Simulation summary

We ran r2SCAN on Sc<sub>4</sub>BC (No. 74) (SL with (m, n) = (1, 1)) and found that its D<sub>calc</sub> is 2.949 g/cc, its average nearest-neighbor distance ⟨d<sub>NN</sub>⟩ is 2.316 Å, its lattice parameter a is 6.754 Å, its lattice constant b is 6.819 Å, its lattice constant c is 9.911 Å and its average distance from C to its 6 nearest neighbors is 2.301 Å.